MACE-MPA-0 (machine-learned potential) gives Ge3N8SiSn4 (No. 1) a unit-cell volume (16 atoms) of 264.3 Å³.